Computed values

Ge2TeSe (space group P63mc), temperature: 600, bands: hse06, carriers: holes, doping: 19
functional: derived from strained cells' stresses (r²SCAN+rVV10)
compressional wave speed cL: 3.3 km/s